First-principles data

SnGeSb₄Se₈ in Cm was studied in DFT-PBEsol, where its conventional cell volume (28 atoms) equals 755.5 Å³. MnCoNi₂ in R3m was studied in MACE-MPA-0 (machine-learned potential), where its conventional cell volume (hexagonal axes) equals 280.4 Å³ and its number of atoms in the cell equals 24. Within DFT-PBEsol, V7Sn in I4/mmm is found to have a conventional cell volume (16 atoms) of 222.3 Å³. Mo₂S₂SeTe in P1 was studied in rVV10 (remark: doubtful: it relaxed to a cell whose proportions differ from the given one's by over 8%), where its conventional cell volume equals 125.9 Å³ and its number of formula units Z equals 1. Within r2SCANh, Na3AlAs2 in Ibam is found to have a conventional cell volume of 577.4 Å³ and a number of atoms in the cell of 24. Within DFT (r2SCAN), SrLaNi4Pt6 in P6/mmm is found to have a conventional cell volume of 202.4 Å³ and a number of atoms in the cell of 12. Within PW91, SrCaPb₂O₆ in P4/mmm is found to have a conventional cell volume of 159.6 Å³ and a number of formula units Z of 1. Within DFT-PBE, GeSi2 in I-4m2 is found to have a conventional cell volume of 258.5 Å³, a number of formula units Z of 4 and a volume per atom of 21.54 Å³.